First-principles data

Within r²SCAN, BaCa₂Si₆ (#71) is found to have an elastic shear modulus of 32.4 GPa, a Young modulus of 81.7 GPa, a Poisson's ratio (μ) of 0.26, a calculated density of 3.04 g/cc, a hydrostatic bulk modulus of 54.4 GPa and a universal anisotropy index A^U of 0.81.